r2SCAN+U run on strontium manganese oxide (Sr₂MnO₄) (P2₁/c) finished: ⟨μ_spin(Mn)⟩ including induced moments = 3 μB
r²SCAN run on Ni3Pd2AuSe8 (R3m) finished: ⟨μ_spin(Ni)⟩ including induced moments = 0.45 μB
r2SCAN+U+rVV10 run on magnesium chromium iodide (Mg₃CrI₈) (C2/m) finished: ⟨μ_spin(Cr)⟩ including induced moments = 4 μB
r²SCAN run on strontium yttrium iridium oxide (SrYIrO₆) (P-31c) finished: ⟨μ_spin(Ir)⟩ including induced moments = 1.98 μB
r²SCAN run on rubidium calcium zinc fluoride (Rb₂CaZn₃F₁₂) (R-3m) finished: ⟨μ_spin(Zn)⟩ including induced moments = 0.51 μB
r2SCAN+U+rVV10 run on potassium thallium cobalt chloride (KTlCoCl₄) (P2₁/m) finished: ⟨μ_spin(Co)⟩ including induced moments = 3 μB
r²SCAN run on orthorhombic La₂CoO₄ finished: ⟨μ_spin(Co)⟩ including induced moments = 2.83 μB
r²SCAN run on Y-Ti-Zn compound YTiZn₂ (P4/mmm) finished: ⟨μ_spin(Ti)⟩ including induced moments = 1.07 μB
r2SCAN+U+rVV10 run on Tl₂MnCl₃F (Immm) finished: ⟨μ_spin(Mn)⟩ including induced moments = 5 μB
r²SCAN run on Ni3PtN (Pm-3m) finished: ⟨μ_spin(Ni)⟩ including induced moments = 0.46 μB, ⟨μ_spin(Pt)⟩ including induced moments = 0.21 μB
r2SCAN+U run on lithium tantalum vanadium oxide (Li₄TaVO₆) (C2) finished: ⟨μ_spin(V)⟩ including induced moments = 2 μB
r²SCAN run on barium magnesium iridium oxide (Ba₂MgIrO₆) (Fm-3m) finished: ⟨μ_spin(Ir)⟩ including induced moments = 2.8 μB
r2SCAN+U run on Y₂NiGeO₆ (P2₁/c) finished: ⟨μ_spin(Ni)⟩ including induced moments = 2 μB
r²SCAN run on cesium silver manganese bromide (Cs₃AgMn₂Br₉) (P-3m1) finished: ⟨μ_spin(Mn)⟩ including induced moments = 4.49 μB
r2SCAN+U run on Rb6CuSi2O8 (P-1) finished: ⟨μ_spin(Cu)⟩ including induced moments = 1 μB
r²SCAN run on barium bismuth iridium oxide (Ba₂BiIrO₆) (Fm-3m) finished: ⟨μ_spin(Ir)⟩ including induced moments = 1.98 μB